compound & symmetry & method & result \\
\hline
TaVWCrAgAl & P4/nmm & r²SCAN & unit cell volume (Z = 2) 184.6 Å³ \\
Mg2SeTe & P3m1 & PBEsol & volume of the conventional unit cell 118.3 Å³; number of atoms in the cell 4 \\